According to r2SCAN+rVV10, GeAsP (space group P21) has an As quadrupolar coupling constant CQ (absolute value) of 98.0 MHz, a highest-frequency As NQR line of 54.7 MHz, a principal EFG component Vzz at the P site of -6.89 ×10²¹ V/m² and an EFG asymmetry parameter η at the P site of 0.54. According to DFT-r2SCAN, skutterudite CoAs3 (space group Im-3) has an As quadrupolar coupling constant CQ (absolute value) of 105 MHz and a highest-frequency As NQR line of 56.0 MHz. At the DFT-r2SCAN level, Rh3ZnIn2 (space group P4/mmm) shows an In quadrupolar coupling constant CQ (absolute value) of 5.58 MHz and a highest-frequency In NQR line of 0.930 MHz. According to DFT-r2SCAN, Sr2Cu2NpS5 (space group C2/m) has a Cu quadrupolar coupling constant CQ (absolute value) of 10.6 MHz and a highest-frequency Cu NQR line of 5.30 MHz. According to r2SCAN+U, BaCrV2O8 (space group P-3m1) has a Cr quadrupolar coupling constant CQ (absolute value) of 30.9 MHz, a highest-frequency Cr NQR line of 15.5 MHz, a principal EFG component Vzz at the V site of 0.89 ×10²¹ V/m², an EFG asymmetry parameter η at the V site of 0.03, a V quadrupolar coupling constant CQ (absolute value) of 1.11 MHz and a highest-frequency V NQR line of 0.238 MHz. At the DFT-r2SCAN level, CaMnCoP2 (space group I-4m2) shows a Mn quadrupolar coupling constant CQ (absolute value) of 17.8 MHz, a highest-frequency Mn NQR line of 5.35 MHz, a principal EFG component Vzz at the Co site of -0.68 ×10²¹ V/m², an EFG asymmetry parameter η at the Co site of 0.00, a Co quadrupolar coupling constant CQ (absolute value) of 6.93 MHz and a highest-frequency Co NQR line of 1.48 MHz. At the DFT-r2SCAN level, ScAgIn (space group P-62m) shows an In quadrupolar coupling constant CQ (absolute value) of 143 MHz and a highest-frequency In NQR line of 21.9 MHz. At the DFT-r2SCAN level, La5NiGe3 (space group P63/mcm) shows a Ge quadrupolar coupling constant CQ (absolute value) of 40.0 MHz and a highest-frequency Ge NQR line of 6.66 MHz. According to DFT-r2SCAN, BaIr2B2 (space group Fddd) has a B quadrupolar coupling constant CQ (absolute value) of 1.12 MHz and a highest-frequency B NQR line of 0.625 MHz.